DFT results

r²SCAN predicts that a (01-12)-oriented surface of NiB4 (nickel boride) (R-3m, #166) (ISPIN = 1) has an E_surf of 2.0 J/m^2.
r²SCAN predicts that YIrAl4Ge2 (yttrium iridium aluminum germanide) (R-3m, #166) has an yttrium 4d density of states at the Fermi energy per eV per yttrium atom of 0.16, an iridium 5d density of states at the Fermi energy per eV per iridium atom of 0.25, an aluminum 3p density of states at the Fermi energy per eV per aluminum atom of 0.22, a germanium 4s density of states at the Fermi energy per eV per germanium atom of 0.008 and a germanium 4p density of states at the Fermi energy per eV per germanium atom of 0.19.
HSE gives Nb4O9(O2) (P1, #1) a calculated Eg (direct) of 3.48 eV and a calculated band gap with SOC of 3.31 eV.
HSE gives BaLaInS4 (barium lanthanum indium sulfide) (P21/m, #11) a calculated VBM–CBM gap of 2.5 eV.
r2SCAN+U and HSE06 predicts that MnZrSnO6 (P42nm) has an elastic tensor component C11 of 275 GPa, an elastic tensor component C12 of 187 GPa, an elastic tensor component C13 of 151 GPa, an elastic tensor component C33 of 438 GPa, an elastic tensor component C44 of 105 GPa and an elastic tensor component C66 of 208 GPa.
r²SCAN predicts that pyrite ReN2 has a calculated density of 11.94 g/cm^3 and a cohesive energy of 5.12 eV per atom.
r2SCAN with spin–orbit coupling gives Sb8Te9 (R-3m) (remark: The undoped crystal's own electrons and holes change the coefficient by 10 μV/K or more up to 10¹⁹ per cm³ at 300 K, up to 10²⁰ at 600 K and up to 10²⁰ at 900 K, and the second set's often at heavier doping and lower temperature too. Those values, of which some even have their sign reversed, hang on the overlap, and on giving electrons and holes the same relaxation time. r2SCAN can close a real gap. HSE06 gives these bands no gap) a thermopower S (undoped, a direction, 300 K) of 54 uV/K.
r²SCAN predicts that Y6NiIr intermetallic (Pmc21, #26) has a net spin magnetic moment including spin–orbit interaction of 0.69 μB per formula unit.
r²SCAN gives Ti8O13 (titanium oxide) (P-1, #2) a heat of formation of -3.1 eV per atom.
r2SCAN+rVV10 predicts that a C2/c Lu2SiO5(11-1)/Pnma Ca2Si(001) stack has a W_sep of 1.33 J/m^2, a d_min (film–substrate) of 2.23 angstrom and an interface dipole of -0.29 eV.
r2SCAN+rVV10 predicts that Rb2InSb2 (rubidium indium antimonide) (C2/m, #12) has an imaginary part of the dielectric constant due to interband transitions at 0.5 eV of 3.0, an imaginary part of the dielectric constant due to interband transitions at 0.75 eV of 3.3, an imaginary part of the dielectric constant due to interband transitions at 1 eV of 3.3, an imaginary part of the dielectric constant due to interband transitions at 1.25 eV of 3.6, an imaginary part of the dielectric constant due to interband transitions at 1.5 eV of 4.9 and an imaginary part of the dielectric constant due to interband transitions at 2 eV of 8.3.
r²SCAN gives SrCa2 intermetallic (Immm, #71) an avg. Bader charge (Sr) of 0.77 e and an avg. Bader charge (Ca) of -0.38 e.